formula; space group; method; remark; result
Rh4NiIrAl6; I4/mmm, No. 139; DFT (PBEsol); without LO-TO splitting; highest-frequency Γ mode without LO–TO splitting 384 cm-1
C12H9Ag3As2N2O12; P-1, No. 2; hybrid DFT (HSE06); -; "calculated direct gap E_g^dir 2.20 eV; calculated SOC-corrected band gap 2.16 eV"